Computed values

PBEsol gives YTiO3 (space group Pm-3m) a unit cell volume of 56.70 Å³ and a number of atoms in the cell of 5. HSE06 gives CrIr (space group P4/mmm) a unit cell volume (Z = 1) of 25.36 Å³. PBEsol predicts that SrNiOTe (space group Cmcm) has a unit cell volume (16 atoms) of 330.5 Å³. r2SCAN gives LiHfRhSn (space group F-43m) a unit cell volume (Z = 4) of 262.1 Å³. r2SCAN+rVV10 gives Zr3S2Se4 (space group P-3m1) a cell volume of 222.2 Å³ and a number of formula units Z of 1. r2SCAN predicts that ScAg4 (space group I4/m) has a conventional cell volume (Z = 2) of 177.5 Å³. BLYP gives CaAuNiP2 (space group I-4m2) a cell volume V (Z = 2) of 179.6 Å³ and a volume per atom of 17.96 Å³. r2SCAN gives Rb3Tl4I7 (space group R3) a conventional cell volume (hexagonal axes, Z = 3) of 1959 Å³ and a volume per atom of 46.65 Å³. PET-OMat-S (machine-learned potential) gives CoPdSb2 (space group P-3m1) a unit cell volume (Z = 1) of 75.45 Å³. MACE-MPA-0 (machine-learned potential) gives MgAl2TiO6 (space group R3) a unit cell volume (hexagonal axes) of 286.6 Å³, a number of formula units Z of 3 and a volume per atom of 9.554 Å³. r2SCAN predicts that Pt2SnSb3 (space group Pm) has a conventional cell volume (Z = 1) of 142.0 Å³. r2SCAN predicts that Ti2Nb2Ga (space group I4/mmm) has a volume of the unit cell (10 atoms) of 168.8 Å³ and a volume per atom of 16.88 Å³. r2SCAN+D4 predicts that P8S19 (space group P1) has a unit cell volume (27 atoms) of 679.9 Å³ and a volume per atom of 25.18 Å³. r2SCAN predicts that W2Tc5Ge2 (space group I4mm) has a volume of the unit cell (18 atoms) of 260.6 Å³ and a volume per atom of 14.48 Å³. SevenNet-l3i5 (machine-learned potential) gives Ba2RuAlO6 (space group Fm-3m) (remark: not the ground state) a unit cell volume of 511.2 Å³, a number of atoms in the cell of 40 and a volume per atom of 12.78 Å³. r2SCAN predicts that Li2MgPb (space group F-43m) has a unit cell volume of 323.7 Å³ and a number of formula units Z of 4. r2SCAN predicts that Ga3SiCN3 (space group Pm) has a cell volume of 88.24 Å³, a number of atoms in the cell of 8 and a volume per atom of 11.03 Å³. SCAN+rVV10 gives CSe2 (space group P42/mnm) (remark: doubtful: it relaxed to a cell whose proportions differ from the given one's by over 8%) a cell volume V of 182.8 Å³ and a number of atoms in the cell of 6. PBEsol gives CsGeI3 (space group R3m) a conventional cell volume (hexagonal axes, Z = 3) of 611.4 Å³. SevenNet-0 (machine-learned potential) gives ZrTi4N5 (space group I4/mmm) a unit cell volume (20 atoms) of 205.0 Å³ and a volume per atom of 10.25 Å³. MACE-MPA-0 (machine-learned potential) predicts that WCu6Ni (space group P4/mmm) has a cell volume V of 98.77 Å³ and a number of formula units Z of 1. PBEsol gives Cs4Pb2Cl4I3Br (space group Amm2) a unit cell volume of 1174 Å³, a number of formula units Z of 2 and a volume per atom of 41.93 Å³. AM05 predicts that MnMo4 (space group R-3m) (remark: not the ground state) has a unit cell volume (hexagonal axes, Z = 3) of 215.5 Å³. r2SCAN+D3(BJ)+SOC predicts that Hf2RuRh (space group Fm-3m) has a unit cell volume (16 atoms) of 268.7 Å³.